Computed values

| Compound | Space group | Functional | Result |
|---|---|---|---|
| VOsBe | Pnma | r²SCAN | unit cell volume (12 atoms) 143.6 Å³ |
| hexagonal RbO | P63/mmc, no. 194 | MACE-MPA-0 (machine-learned potential) | conventional cell volume 181.5 Å³; number of atoms in the cell 8; volume per atom 22.69 Å³ |
| TaW2Ti4Nb2 | C2/m | r²SCAN | unit cell volume (18 atoms) 305.3 Å³ |
| trigonal ZrWN | P3m1, no. 156 | PET-OMat-S (machine-learned potential) | volume of the unit cell 42.11 Å³; number of atoms in the cell 3 |
| rhombohedral In3ZrSn3O12 | R3, no. 146 | r²SCAN | unit-cell volume (hexagonal axes, 57 atoms) 711.4 Å³ |
| orthorhombic Sr4PdPb | Pmn21, no. 31 | PET-OMAD-S (machine-learned potential) | unit-cell volume (12 atoms) 418.0 Å³; volume per atom 34.83 Å³ |
| hexagonal In2SSe2 | P-6m2, no. 187 | GGA-PBE | cell volume 138.2 Å³; number of atoms in the cell 5; volume per atom 27.65 Å³ |
| orthorhombic Tl3TaTe4 | Pnma, no. 62 | r²SCAN+rVV10 | unit cell volume 1182 Å³; number of formula units Z 4; volume per atom 36.93 Å³ |
| orthorhombic La2Se2HI | Pmm2, no. 25 | GGA-PBEsol | volume of the unit cell (6 atoms) 158.4 Å³ |
| GdIn2 | P6/mmm | SCAN+rVV10 | conventional cell volume (Z = 1) 74.66 Å³ |
| orthorhombic PtNiGe2 | Pmn21, no. 31 | MACE-MPA-0 (machine-learned potential) | unit cell volume 123.5 Å³; number of atoms in the cell 8 |
| orthorhombic MgRh2Si | Cmcm, no. 63 | GGA-PBEsol | volume of the conventional unit cell (Z = 4) 225.4 Å³ |
| Cu2ZnSiSe4 | Pmn21 | DFT-LDA | unit cell volume (16 atoms) 325.9 Å³ |
| L12 NbCo3 | - | SevenNet-0 (machine-learned potential) | volume of the conventional unit cell 48.61 Å³; number of formula units Z 1 |
| A15 V3Ir | Pm-3n, no. 223 | GGA-PBEsol | unit cell volume 105.7 Å³; number of atoms in the cell 8 |
| dhcp Al | - | optB88-vdW | volume of the unit cell 68.64 Å³; number of atoms in the cell 4; volume per atom 17.16 Å³ |
| hexagonal ScIr2 | P63/mmc, no. 194 | r²SCAN | cell volume V (12 atoms) 198.1 Å³ |
| hexagonal CaMgRh | P-62m, no. 189 | r²SCAN | cell volume V (Z = 3) 188.1 Å³ |
| Zr4Pd4In2BiSb | I-4 | r²SCAN | unit cell volume (Z = 2) 522.9 Å³ |
| chalcopyrite InGaP2 | I-42d | GFN1-xTB (tight binding) | conventional cell volume 384.9 Å³; number of atoms in the cell 16 |
| AuSnSb | F-43m | HISS | conventional cell volume (12 atoms) 310.8 Å³ |
| KCaSn2O6 | Cmmm | GAM | cell volume V 276.1 Å³; number of formula units Z 2 |
| AgSbH6 | I4/mmm | SOGGA | conventional cell volume (16 atoms) 203.4 Å³; volume per atom 12.71 Å³ |
| trigonal Ni2In3 | P-3m1, no. 164 | MACE-MPA-0 (machine-learned potential) | cell volume V (Z = 1) 91.33 Å³ |